* La7Fe2Zn in #127: r²SCAN mean spins with what they induce (Fe) 1.48 μB